[r2SCAN+U] delafossite CuFeO2 (R-3m), temperature: 300: share of the heat-carrying phonons' scattering that is by four-phonon collisions at 300 K by the Boltzmann equation in r2SCAN+U = 18.2 %, free path beyond which half of the heat is carried at 300 K by the Boltzmann equation in r2SCAN+U = 92.5 nm